First-principles data

SrZn2Si2 [P4/nmm]; r²SCAN; interband contribution to ε2 at 3 eV 23; interband contribution to ε2 at 5 eV 7.0
triiron nitride (Fe3N) [C2221], neutral vacancy on the iron sublattice, 4a site (0.16, 0, 0), Fe-rich conditions; r²SCAN; E_form 0.76 eV